Calculated properties

At the r2SCAN level, Ag2Fe2O5Se2Sr3 (space group I4/mmm) shows a phonon free energy Fph(50 K) of 40 meV/atom, a phonon free energy Fph(100 K) of 36 meV/atom, a phonon free energy Fph(200 K) of 19 meV/atom, a phonon free energy Fph(600 K) of -134 meV/atom and a phonon free energy Fph(1000 K) of -358 meV/atom.

According to r2SCAN, SrZnSn(PO4)2 (space group P-1) has an electric field gradient Vzz at Sr of 8.02 ×10²¹ V/m², a (Vxx − Vyy)/Vzz at the Sr site of 0.80, a size of the Sr NMR quadrupolar coupling CQ of 59.2 MHz, a highest-frequency Sr NQR line of 9.33 MHz, an electric field gradient Vzz at Zn of 6.43 ×10²¹ V/m² and a (Vxx − Vyy)/Vzz at the Zn site of 0.47.